Ba<sub>2</sub>UBe<sub>2</sub>P<sub>4</sub> [C2/m, monoclinic]
functional: DFT-r2SCAN
field gradient Vzz (Ba): -5.06 ×10²¹ V/m²
field gradient's asymmetry (Ba): 0.07
quadrupole coupling size (Ba): 28.9 MHz
highest NQR line (Ba): 14.5 MHz
field gradient Vzz (Be): 0.09 ×10²¹ V/m²
field gradient's asymmetry (Be): 0.86

AgS2IO8 [C2/m]
functional: r²SCAN+rVV10
field gradient Vzz (I): -220 ×10²¹ V/m²
field gradient's asymmetry (I): 0.09
quadrupole coupling size (I): 3655 MHz
highest NQR line (I): 1095 MHz

SrAg<sub>2</sub>Sn<sub>2</sub> [I4/mmm, tetragonal]
functional: DFT-r2SCAN
field gradient Vzz (Sr): 1.33 ×10²¹ V/m²
field gradient's asymmetry (Sr): 0.00
quadrupole coupling size (Sr): 9.78 MHz
highest NQR line (Sr): 1.63 MHz
field gradient Vzz (Ag): -1.13 ×10²¹ V/m²
field gradient's asymmetry (Ag): 0.00

SrPd3Ga4 [P4/mmm]
functional: DFT-r2SCAN
field gradient Vzz (Sr): 3.54 ×10²¹ V/m²
field gradient's asymmetry (Sr): 0.00
quadrupole coupling size (Sr): 26.1 MHz
highest NQR line (Sr): 4.35 MHz
field gradient Vzz (Ga): -2.62 ×10²¹ V/m²
field gradient's asymmetry (Ga): 0.37

MnPF [P-1, triclinic]
functional: DFT-r2SCAN
field gradient Vzz (F): -5.24 ×10²¹ V/m²
field gradient's asymmetry (F): 0.41

Cs<sub>2</sub>NiO<sub>2</sub> [I4/mmm, tetragonal]
functional: r²SCAN+U+rVV10
field gradient Vzz (Cs): 7.13 ×10²¹ V/m²
field gradient's asymmetry (Cs): 0.01
quadrupole coupling size (Cs): 0.591 MHz
highest NQR line (Cs): 0.127 MHz
field gradient Vzz (Ni): 0.25 ×10²¹ V/m²
field gradient's asymmetry (Ni): 0.02

Ca<sub>2</sub>TiPt<sub>4</sub>Si<sub>3</sub> [P-4m2, tetragonal]
functional: DFT-r2SCAN
field gradient Vzz (Ca): 1.13 ×10²¹ V/m²
field gradient's asymmetry (Ca): 0.82
quadrupole coupling size (Ca): 1.11 MHz
highest NQR line (Ca): 0.221 MHz
field gradient Vzz (Ti): 1.53 ×10²¹ V/m²
field gradient's asymmetry (Ti): 0.00

Ca3Rh4Ge4 [I-43m]
functional: DFT-r2SCAN
field gradient Vzz (Ge): -12.3 ×10²¹ V/m²
field gradient's asymmetry (Ge): 0.00
quadrupole coupling size (Ge): 58.3 MHz
highest NQR line (Ge): 9.72 MHz

RhIr<sub>2</sub>Zn<sub>5</sub> [I4/mmm, tetragonal]
functional: DFT-r2SCAN
field gradient Vzz (Rh): 5.62 ×10²¹ V/m²
field gradient's asymmetry (Rh): 0.00

Ba<sub>2</sub>MgPt<sub>3</sub>Ga<sub>4</sub> [P-4m2, tetragonal]
functional: DFT-r2SCAN
field gradient Vzz (Ba): 3.31 ×10²¹ V/m²
field gradient's asymmetry (Ba): 0.22
quadrupole coupling size (Ba): 18.9 MHz
highest NQR line (Ba): 9.53 MHz
field gradient Vzz (Mg): 0.16 ×10²¹ V/m²
field gradient's asymmetry (Mg): 0.00

Li<sub>2</sub>SrPbI<sub>6</sub> [R3, rhombohedral]
functional: r²SCAN+rVV10
field gradient Vzz (Sr): 1.26 ×10²¹ V/m²
field gradient's asymmetry (Sr): 0.00
quadrupole coupling size (Sr): 9.28 MHz
highest NQR line (Sr): 1.55 MHz
field gradient Vzz (Pb): 2.36 ×10²¹ V/m²
field gradient's asymmetry (Pb): 0.00

Sr<sub>2</sub>NpZrS<sub>6</sub> [P2<sub>1</sub>/c, monoclinic]
functional: r²SCAN+rVV10
field gradient Vzz (Sr): -3.43 ×10²¹ V/m²
field gradient's asymmetry (Sr): 0.36
quadrupole coupling size (Sr): 25.3 MHz
highest NQR line (Sr): 4.17 MHz
field gradient Vzz (Zr): 2.06 ×10²¹ V/m²
field gradient's asymmetry (Zr): 0.47

La<sub>2</sub>Rh<sub>3</sub> [Cmce, orthorhombic]
functional: DFT-r2SCAN
field gradient Vzz (La): -5.66 ×10²¹ V/m²
field gradient's asymmetry (La): 0.81
quadrupole coupling size (La): 28.2 MHz
highest NQR line (La): 5.62 MHz

SrCuBiAs [P4/nmm, tetragonal]
functional: r²SCAN+rVV10
field gradient Vzz (Sr): 0.63 ×10²¹ V/m²
field gradient's asymmetry (Sr): 0.00
quadrupole coupling size (Sr): 4.67 MHz
highest NQR line (Sr): 0.779 MHz
field gradient Vzz (Cu): -0.20 ×10²¹ V/m²
field gradient's asymmetry (Cu): 0.00

CsW<sub>2</sub>O<sub>6</sub> [I4<sub>1</sub>/amd, tetragonal]
functional: r²SCAN+U
field gradient Vzz (Cs): -0.81 ×10²¹ V/m²
field gradient's asymmetry (Cs): 0.00
quadrupole coupling size (Cs): 0.067 MHz
highest NQR line (Cs): 0.014 MHz
field gradient Vzz (W): -12.3 ×10²¹ V/m²
field gradient's asymmetry (W): 0.31

PtCr<sub>2</sub>Te<sub>6</sub> [P-31m, trigonal]
functional: r²SCAN+rVV10
field gradient Vzz (Cr): 1.02 ×10²¹ V/m²
field gradient's asymmetry (Cr): 0.00
quadrupole coupling size (Cr): 3.70 MHz
highest NQR line (Cr): 1.85 MHz
field gradient Vzz (Te): 29.4 ×10²¹ V/m²
field gradient's asymmetry (Te): 0.20